{"formula": "K2YPuO6", "sg": "#225", "xc": "DFT (r2SCAN)", "modulus of the Pu atomic spin moment with SO coupling [μ_B]": 1.07}
{"formula": "Na2Si3O7", "sg": "#14", "xc": "DFT (r2SCAN)", "elastic stiffness C11 [GPa]": 130, "elastic stiffness C12 [GPa]": 25.6, "elastic stiffness C13 [GPa]": 42.7, "elastic stiffness C22 [GPa]": 90.0, "elastic stiffness C23 [GPa]": 35.1, "elastic stiffness C33 [GPa]": 91.0}
{"formula": "hexagonal Sb2Te", "sg": "P-3m1", "case": "(01-12) surface, ending in Sb over Sb and Te", "xc": "r2SCAN+rVV10", "out-of-plane displacement of outer antimony atoms (positive away from the slab centre) [angstrom]": -0.36}
{"formula": "GaBr2", "sg": "Cm", "xc": "BEEF-vdW", "V/N [Å³/atom]": 38.4}
{"formula": "MgZn2Te3", "sg": "#9", "case": "electrons in the conduction band", "xc": "r2SCAN + spin-orbit coupling", "maximum PF/τ at 300 K with a Seebeck coefficient of at least 100 μV/K in magnitude [×10¹⁰ W/(m K² s)]": 1.5, "maximum PF/τ at 600 K with a Seebeck coefficient of at least 100 μV/K in magnitude [×10¹⁰ W/(m K² s)]": 27}
{"formula": "C10H18O10Sr", "sg": "P-1", "xc": "r2SCAN+rVV10 shifted to the HSE06 gap", "refractive index n for 589 nm light polarised at 34° to the c axis": 1.53, "index of refraction at 12° to the b-axis for a wavelength of 589 nm": 1.57, "refractive index at 589 nm for light polarized almost perpendicular to the bc plane": 1.61}
{"formula": "Mg3RhIn2", "sg": "#65", "xc": "DFT (r2SCAN)", "ε′(633 nm)": -17, "dielectric loss factor ε″ at 633 nm wavelength": 15}
{"formula": "KHgSb", "sg": "P63/mmc", "xc": "HSE06 + spin-orbit coupling", "undoped thermopower S at 300 K with relaxation time inversely proportional to the DOS [μV K⁻¹]": -486, "undoped thermopower S at 600 K with relaxation time inversely proportional to the DOS [μV K⁻¹]": -268, "undoped thermopower S at 900 K with relaxation time inversely proportional to the DOS [μV K⁻¹]": -199}